Calculated properties

Calculations on SrCd₂Sb₂ (space group P3̄m1) with PBE+D3(BJ) (remark: doubtful: it includes the strain energy of another functional's geometry) yield a ΔEf of -0.49 eV per atom.
Calculations on Re₂Cu₈Al₅ (space group I4/mmm) with r2SCAN+rVV10 yield an rms electron velocity at the Fermi level of 6.56 10⁵ m/s, a smallest principal value of the plasma frequency tensor of 1.90 eV, a ρλ product of 14.2 10⁻¹⁶ Ω m², a ρ × λ (best axis) of 10.1 10⁻¹⁶ Ω m², a (ρλ)_max (worst axis) of 71.3 10⁻¹⁶ Ω m² and a max. eigenvalue of the ωp tensor of 5.95 eV.
With PET-OMAD-S (machine-learned potential), we obtain for In₄Sb₃P (space group P4̄3m) a ΔEf of -0.08 eV per atom.
Calculations on ScCrB3 (space group Cmcm) (no spin) with r²SCAN yield a D_calc of 4.67 g/cm3, an E_coh per atom of 5.80 eV per atom and a DOS at the Fermi level of 0.259 per eV per atom.
With BLYP+D3(BJ), we obtain for Ba₂PI (space group R3̄m) a lowest optical phonon frequency at Γ (imaginary shown as negative) of 61.04 cm⁻¹.
Calculations on Hf2TiN3 (space group P-3m1) (on the lattice of Hf2ZrN3) with DFT-LDA yield a density of states N(E) averaged over approximately EF ± 0.2 eV of 0.363 states/eV per atom.
Calculations on chalcopyrite ZnSnP2 (space group I-42d) (temperature: 300, doping: 18) with a constant relaxation time in r2SCAN with spin-orbit coupling yield a S (CRTA, ne = 10¹⁸ cm⁻³, T = 300 K) of -236 μV K⁻¹ and a thermopower at 300 K for hole doping of 10¹⁸ cm⁻³ within the constant scattering time approximation of 512 μV K⁻¹.
With r2SCAN+U, we obtain for Ba4Fe6O13 (space group I-43m) a D_calc of 4.07 g/cm3 and an energy above the lowest-energy combination of other phases of 68 meV per atom.
Calculations on CoO (space group C2/m) with r2SCAN+U yield a D_calc of 6.42 g/cm3. When CoO (rock salt, Fm-3m) is measured, the density is 6.394 g/cm³ (295 K, X-ray density).
With PET-OMAD-S (machine-learned potential), we obtain for PtCu (space group P6₃/mmc) an average volume per atom of 14.8 Å³/atom.
Calculations on MnTe (space group P63/mmc) with r2SCAN+rVV10 yield an effective mass of electrons of 0.61 m₀.
With r2SCAN+rVV10, we obtain for Ni₂PdCl₆ (space group P2₁/m) a D_calc of 3.95 g/cm3, an energy above the lowest-energy combination of other phases of 27 meV per atom and an E_coh per atom of 3.42 eV per atom.
With GGA-PBEsol, we obtain for Ga₃P₂As (space group I4̄m2) a lowest optical phonon frequency at Γ (imaginary shown as negative) of 79.17 cm⁻¹, a mean phonon thermal conductivity κph at a temperature of 300 K of 37.17 W/mK, a κL perpendicular to c at 300 K of 41.18 W/mK and an orientation-averaged phonon thermal conductivity at 300 K for isotopically pure material of 38.32 W/mK.
Calculations on AsPH₄Cl₂ (space group Cm) with r2SCAN+D4 yield a calculated smallest valence-to-conduction band separation at the same k-point of 2.72 eV.
With r²SCAN, we obtain for LaZnGa (space group Pnma) a net spin moment of 0.00 μB/atom.
With r²SCAN, we obtain for Cu₂AuIn₂ (space group P3m1) ((101̄0) plane strained biaxially by +2%, remaining dimensions unchanged) a density of states N(E) averaged over approximately EF ± 0.2 eV of 0.247 states/eV per atom.